First-principles data

At the DFT-HSE06 level, a Mg substitutional on Ga (Mg_Ga) in GaHg₂AgS₄ [I4̄2m, no. 121] shows a charge-state transition level (+1/−1) referenced to the VBM of 0.22 eV and a charge-state transition level (+1/−1) under the CBM of 0.96 eV.
According to r²SCAN with HSE06 band edges, Cr on Mg's site in Mg2Mo3O8 [P63mc] (site 2b at 1/3 2/3 0.44) (remark: further charges may be stable) has a charge-state transition level (+1/0) referenced to the VBM of 2.34 eV and a charge-state transition level (+1/0) under the CBM of 0.64 eV.
At the DFT-r2SCAN level, a pair made of an interstitial H atom and a N monovacancy (Hᵢ–V_N) in sinoite (disilicon dinitride oxide) (remark: v_N–H_i(0) can rearrange into a lower defect; v_N–H_i can rearrange into a lower defect) shows a charge-state transition level (+2/0) referenced to the VBM of 1.12 eV and a charge-state transition level (0/−2) referenced to the VBM of 4.38 eV.
At the DFT-r2SCAN level, a pair made of an O interstitial and an interstitial H atom (Oᵢ–Hᵢ) in monoclinic hafnium dioxide [P2₁/c, no. 14] shows a charge-state transition level (+1/−1) referenced to the VBM of 1.25 eV and a charge-state transition level (−1/−3) referenced to the VBM of 3.83 eV.
According to DFT-HSE06, an interstitial H atom (Hᵢ) in lanthanum silver oxysulfide (LaAgOS) [P4/nmm, no. 129] (remark: The perfect crystal gains by a distortion that a defect or a carrier set off in another calculation, so it is probably unstable at 0 K, and these numbers are for the undistorted form) has a charge-state transition level (+1/−1) referenced to the VBM of 1.82 eV and a charge-state transition level (+1/−1) under the CBM of 0.55 eV.
According to r²SCAN with HSE06 band edges, Sb on Te's site in Cu2TiTe3 [C2/m] (site 4i at 0.25 0 0.21) has a charge-state transition level (0/−1) referenced to the VBM of 0.01 eV and a charge-state transition level (0/−1) under the CBM of 0.38 eV.
At the r²SCAN+rVV10 with HSE06 band edges level, a Cd monovacancy (V_Cd) in ordered Cd₀.₅Zn₀.₅Se [I4̄2d, no. 122] (remark: further charges may be stable) shows a charge-state transition level (−1/−2) referenced to the VBM of 0.92 eV and a charge-state transition level (−1/−2) under the CBM of 0.98 eV.
At the r²SCAN with HSE06 band edges level, F vacancy in YF3 [P-3c1] (site 12g at 0.07 0.37 0.92) (remark: further charges may be stable) shows a charge-state transition level (+1/0) referenced to the VBM of 7.80 eV, a charge-state transition level (+1/0) under the CBM of 2.22 eV, a charge-state transition level (0/−1) referenced to the VBM of 7.96 eV and a charge-state transition level (0/−1) under the CBM of 2.06 eV.
According to r²SCAN with HSE06 band edges, a Li substitutional on Cd (Li_Cd) in ZnCdSi₂P₄ [I4̄, no. 82] has a charge-state transition level (0/−1) referenced to the VBM of 0.04 eV and a charge-state transition level (0/−1) under the CBM of 2.09 eV.
At the DD-RSH-CAM level, O vacancy in BiSnSbO6 [P312] (remark: further charges may be stable) shows a charge-state transition level (+2/0) referenced to the VBM of 2.29 eV, a charge-state transition level (+2/0) under the CBM of 1.92 eV, a charge-state transition level (0/−2) referenced to the VBM of 3.62 eV and a charge-state transition level (0/−2) under the CBM of 0.59 eV.
At the DFT-HSE06 level, a P substitutional on Si (P_Si) in wurtz-stannite HgCu₂SiS₄ (remark: further charges may be stable) shows a charge-state transition level (+1/0) referenced to the VBM of 1.62 eV and a charge-state transition level (+1/0) under the CBM of 0.02 eV.
According to DFT-HSE06, an Al substitutional on Mg (Al_Mg) in VMgBiO₅ [P2₁/c, no. 14] (remark: further charges may be stable) has a charge-state transition level (+1/0) referenced to the VBM of 3.20 eV and a charge-state transition level (+1/0) under the CBM of 1.20 eV.